Computed values

According to DFT-r2SCAN, neutral V_In in tetragonal CuMg₂InS₄ in I4̄2m, No. 121 (In-rich conditions) has an unrelaxed E_form of 4.93 eV.
According to DFT-r2SCAN, neutral V_Zn in ZnGa₂O₄ spinel (Zn-rich conditions) has an unrelaxed E_form of 7.72 eV and a change in net magnetic moment of 2 Bohr magnetons.
According to DFT-r2SCAN, neutral V_C in cubic ZrRu₃C in Pm3̄m, No. 221 (C-rich conditions) has an unrelaxed E_form of 0.40 eV and a change in net magnetic moment of 0.0 Bohr magnetons.
At the r2SCAN+rVV10 level, neutral V_Sb in rhombohedral SnSb₂Te₄ in R3̄m, No. 166 (Sb-rich conditions) shows an unrelaxed E_form of 0.90 eV.
According to r2SCAN+rVV10, neutral Vac_O in alpha-V₂O₅ (4e site (0.25, 0.1, 0.49), under O-rich conditions) has an unrelaxed E_form of 3.85 eV and a change in net magnetic moment of 2 Bohr magnetons.
At the DFT-r2SCAN level, neutral V_Y in hexagonal YGaO₃ in P6₃cm, No. 185 (Wyckoff position 4b at (1/3, 2/3, 0.04), in the Y-rich limit) shows an unrelaxed E_form of 15.90 eV and a change in net magnetic moment of 1 Bohr magnetons.
According to DFT-r2SCAN, neutral V_Ca in alpha-Ca₂P₂O₇ (4e site (0.35, 0.11, 0.59), under Ca-rich conditions) has an unrelaxed E_form of 11.97 eV and a change in net magnetic moment of 2 Bohr magnetons.
According to DFT-r2SCAN, neutral V_C in tetragonal Sc₃C₄ in P4/mnc, No. 128 (4e site (0, 0, 0.46), under C-rich conditions) has an unrelaxed E_form of 1.34 eV and a change in net magnetic moment of 0.0 Bohr magnetons.